formula; space group; case; method; result
C7H6O4S; P2_1/c; -; r²SCAN+rVV10; "hole mass (along c) 0.99 m_e; hole mass (along b) 44 m_e"
Zn4SSe3; I-42m; uniaxial strain ε = +2% along [001]; PET-MAD-S 1.6+D3(BJ) (machine-learned potential); volume 21.7 Å³ per atom